| Compound | Space group | Method | Remark | Result |
|---|---|---|---|---|
| Ga3As2Sb | I-4m2 | GGA-PBEsol | doubtful | unit-cell volume (12 atoms) 297.7 Å³ |
| HgAl2Po4 | I-4 | r²SCAN | - | unit-cell volume (Z = 2) 501.3 Å³ |
| Rb4RaAs2 | Pnma | r2SCAN+rVV10 | - | unit-cell volume (Z = 4) 1147 Å³ |
| AgTi4S8 | C2/m | r²SCAN | - | unit-cell volume (Z = 2) 519.2 Å³; volume per atom 19.97 Å³ |
| tin dioxide | Pbca | SG4 | - | unit-cell volume (24 atoms) 306.3 Å³; volume per atom 12.76 Å³ |
| SnSb2Te4 | Cmcm | r2SCAN+rVV10 | - | unit-cell volume (Z = 4) 920.9 Å³; volume per atom 32.89 Å³ |
| Hf3NbCN3 | Amm2 | GGA-PBEsol | - | unit-cell volume 182.2 Å³; number of atoms in the cell 16 |
| Ti2MnFeIr2Al2 | P-4m2 | HSE06 | - | unit-cell volume (8 atoms) 106.2 Å³ |
| Ga5PAs2Sb2 | R3m | r²SCAN | - | unit-cell volume (hexagonal axes) 738.5 Å³; number of formula units Z 3 |
| CaCdIn(OH)S3 | R-3m | HSEsol | - | unit-cell volume (hexagonal axes, Z = 6) 870.7 Å³; volume per atom 18.14 Å³ |
| AgPSe | Pnma | r²SCAN | - | unit-cell volume 273.5 Å³; number of atoms in the cell 12; volume per atom 22.79 Å³ |
| Ta2PtAl3 | P63/mmc | HSEsol+SOC | - | unit-cell volume (12 atoms) 180.9 Å³ |